| Formula | Space group | Case | Method | Result |
|---|---|---|---|---|
| Ag₂CaBr₄ | C2/m, No. 12 | - | HSE06 | calculated direct band gap 3.318 eV |
| YZn₂Ga₂ | I4/mmm, No. 139 | at 4.5 GPa | r2SCAN | calculated bandgap 0.00 eV |